First-principles data

compound, space group, lab value, method, result
As2 K2 O9 U1, Pmmn, -, r2SCAN shifted to the HSE06 gap, refractive index at 589 nm (along a) 1.69; refractive index at 589 nm (along b) 1.66; refractive index at 589 nm (along c) 1.73
O5 S2 Sc2 Ti2, I4/mmm, -, r2SCAN shifted to the HSE06 gap, refractive index at 589 nm (across c) 2.73; refractive index at 589 nm (along c) 2.76
ordered Cs0.5Li0.5NdS2, Cmcm, -, r2SCAN+rVV10 shifted to the HSE06 gap, refractive index at 589 nm (along a) 2.41; refractive index at 589 nm (along b) 2.34; refractive index at 589 nm (along c) 2.38
Cu1 Fr1 S3, C2/c, -, r2SCAN+rVV10 shifted to the HSE06 gap, refractive index at 589 nm (along b) 2.51; refractive index at 589 nm (at 44° from a) 2.55; refractive index at 589 nm (at 22° from c) 3.17
rhombohedral gadolinium oxyfluoride, -, GdOF (phase not stated): refractive index = 1.8 (at 589 nm), r2SCAN shifted to the HSE06 gap, refractive index at 589 nm (across c) 1.85; refractive index at 589 nm (along c) 1.82
MgSeO4, I-4, -, r2SCAN shifted to the HSE06 gap, refractive index at 589 nm (across c) 1.51; refractive index at 589 nm (along c) 1.49
Cr2 O13 V4, P2_1/c, -, r2SCAN+U shifted to the HSE06 gap, refractive index at 589 nm (at 40° from c) 2.17; refractive index at 589 nm (at 27° from a) 2.18; refractive index at 589 nm (along b) 2.21
Ge1 O6 Te1 Tl2, R3, -, r2SCAN+rVV10 shifted to the HSE06 gap, refractive index at 589 nm (across c) 2.17; refractive index at 589 nm (along c) 2.15
zinc aluminum selenide (ZnAl2Se4), Pm, -, r2SCAN+rVV10 shifted to the HSE06 gap, refractive index at 589 nm (along b) 2.48; refractive index at 589 nm (nearly perpendicular to the ab plane) 2.53; refractive index at 589 nm (at 3° from a) 2.57
zirconium disulfide (ZrS2), P6_3/mmc, "ZrS2 (P-3m1): refractive index = 3.14 (in the basal plane), refractive index = 1.74 (along c)", r2SCAN+rVV10 shifted to the HSE06 gap, refractive index at 589 nm (across c) 3.31; refractive index at 589 nm (along c) 2.88
Nb1 Rb3 Se1 Te3, R3m, -, r2SCAN+rVV10 shifted to the HSE06 gap, refractive index at 589 nm (across c) 3.01; refractive index at 589 nm (along c) 2.68
F2 Ge1 O4 V2, Pnma, -, r2SCAN+U shifted to the HSE06 gap, refractive index at 589 nm (along a) 1.89; refractive index at 589 nm (along b) 1.90; refractive index at 589 nm (along c) 1.88